Simulation summary

| Formula | Symmetry | Functional | Result |
|---|---|---|---|
| tetragonal MgZnSn₂ | P4/mmm | DFT-r2SCAN | Drude plasma frequency 9.76 eV; Fermi velocity v_F (rms) 14.3 ×10⁵ m/s; λ × ρ_0 7.61 ×10⁻¹⁶ Ω m²; ω_p,min 8.82 eV; Drude plasma energy (maximum over directions) 10.19 eV; ρλ product along the best axis 7.15 ×10⁻¹⁶ Ω m² |
| tetragonal Sc₅PtAl₄ | P4/mmm | DFT-r2SCAN | Drude plasma frequency 3.21 eV; Fermi velocity v_F (rms) 4.38 ×10⁵ m/s; λ × ρ_0 22.2 ×10⁻¹⁶ Ω m²; ω_p,min 2.41 eV; Drude plasma energy (maximum over directions) 3.54 eV; ρλ product along the best axis 18.4 ×10⁻¹⁶ Ω m² |
| tetragonal TaNi₁₂Ge₃ | P4/mmm | DFT-r2SCAN | Drude plasma frequency 2.15 eV; Fermi velocity v_F (rms) 3.04 ×10⁵ m/s; λ × ρ_0 33.1 ×10⁻¹⁶ Ω m²; ω_p,min 1.19 eV; Drude plasma energy (maximum over directions) 2.49 eV; ρλ product along the best axis 24.4 ×10⁻¹⁶ Ω m² |
| hexagonal Hf₃Cu₄Ge₂ | P-62m | DFT-r2SCAN | Drude plasma frequency 2.43 eV; Fermi velocity v_F (rms) 3.20 ×10⁵ m/s; λ × ρ_0 29.1 ×10⁻¹⁶ Ω m²; ω_p,min 2.42 eV; Drude plasma energy (maximum over directions) 2.44 eV; ρλ product along the best axis 28.4 ×10⁻¹⁶ Ω m² |
| Y5ScMg6 | Cmmm | DFT-r2SCAN | Drude plasma frequency 3.35 eV; Fermi velocity v_F (rms) 3.30 ×10⁵ m/s; λ × ρ_0 15.8 ×10⁻¹⁶ Ω m²; ω_p,min 3.13 eV; Drude plasma energy (maximum over directions) 3.54 eV; ρλ product along the best axis 13.8 ×10⁻¹⁶ Ω m² |
| BaCa2YAu4 | R-3m | DFT-r2SCAN | Drude plasma frequency 3.92 eV; Fermi velocity v_F (rms) 4.99 ×10⁵ m/s; λ × ρ_0 17.2 ×10⁻¹⁶ Ω m²; ω_p,min 2.66 eV; Drude plasma energy (maximum over directions) 4.41 eV; ρλ product along the best axis 13.6 ×10⁻¹⁶ Ω m² |
| Ti2NbIn2 | C2/m | DFT-r2SCAN | Drude plasma frequency 2.66 eV; Fermi velocity v_F (rms) 2.74 ×10⁵ m/s; λ × ρ_0 21.7 ×10⁻¹⁶ Ω m²; ω_p,min 2.17 eV; Drude plasma energy (maximum over directions) 3.18 eV; ρλ product along the best axis 15.4 ×10⁻¹⁶ Ω m² |
| hexagonal LaScNi₄Ga₂ | P-6m2 | DFT-r2SCAN | Drude plasma frequency 4.18 eV; Fermi velocity v_F (rms) 4.58 ×10⁵ m/s; λ × ρ_0 13.8 ×10⁻¹⁶ Ω m²; ω_p,min 2.77 eV; Drude plasma energy (maximum over directions) 4.73 eV; ρλ product along the best axis 11.0 ×10⁻¹⁶ Ω m² |
| Ca2NiAl4Si2 | I4/mmm | DFT-r2SCAN | Drude plasma frequency 2.27 eV; Fermi velocity v_F (rms) 3.07 ×10⁵ m/s; λ × ρ_0 36.8 ×10⁻¹⁶ Ω m²; ω_p,min 1.49 eV; Drude plasma energy (maximum over directions) 2.57 eV; ρλ product along the best axis 31.2 ×10⁻¹⁶ Ω m² |
| cubic antiperovskite Ni₃ZnN | - | DFT-r2SCAN | Drude plasma frequency 3.74 eV; Fermi velocity v_F (rms) 3.47 ×10⁵ m/s; λ × ρ_0 12.8 ×10⁻¹⁶ Ω m² |
| monoclinic Y₃Cu₃Ga | C2/m | DFT-r2SCAN | Drude plasma frequency 2.81 eV; Fermi velocity v_F (rms) 2.88 ×10⁵ m/s; λ × ρ_0 19.0 ×10⁻¹⁶ Ω m²; ω_p,min 2.08 eV; Drude plasma energy (maximum over directions) 3.78 eV; ρλ product along the best axis 10.8 ×10⁻¹⁶ Ω m² |
| rhombohedral Y₃CoNi₈ | R-3m | DFT-r2SCAN | Drude plasma frequency 2.65 eV; Fermi velocity v_F (rms) 2.05 ×10⁵ m/s; λ × ρ_0 16.8 ×10⁻¹⁶ Ω m²; ω_p,min 2.27 eV; Drude plasma energy (maximum over directions) 2.82 eV; ρλ product along the best axis 14.9 ×10⁻¹⁶ Ω m² |
| Hf6RhSb2 | P-62m | DFT-r2SCAN | Drude plasma frequency 3.50 eV; Fermi velocity v_F (rms) 4.42 ×10⁵ m/s; λ × ρ_0 18.0 ×10⁻¹⁶ Ω m²; ω_p,min 1.83 eV; Drude plasma energy (maximum over directions) 5.48 eV; ρλ product along the best axis 7.57 ×10⁻¹⁶ Ω m² |
| NiAs-type PtSb | - | DFT-r2SCAN | Drude plasma frequency 6.51 eV; Fermi velocity v_F (rms) 8.59 ×10⁵ m/s; λ × ρ_0 10.8 ×10⁻¹⁶ Ω m²; ω_p,min 6.47 eV; Drude plasma energy (maximum over directions) 6.53 eV; ρλ product along the best axis 10.7 ×10⁻¹⁶ Ω m² |
| hexagonal Ti₄SnC₂P | P-6m2 | DFT-r2SCAN | Drude plasma frequency 3.02 eV; Fermi velocity v_F (rms) 4.12 ×10⁵ m/s; λ × ρ_0 22.8 ×10⁻¹⁶ Ω m²; ω_p,min 1.78 eV; Drude plasma energy (maximum over directions) 3.48 eV; ρλ product along the best axis 17.3 ×10⁻¹⁶ Ω m² |
| PdAu3Ga3 | C2/m | DFT-r2SCAN | Drude plasma frequency 4.12 eV; Fermi velocity v_F (rms) 6.97 ×10⁵ m/s; λ × ρ_0 21.9 ×10⁻¹⁶ Ω m²; ω_p,min 3.81 eV; Drude plasma energy (maximum over directions) 4.60 eV; ρλ product along the best axis 18.6 ×10⁻¹⁶ Ω m² |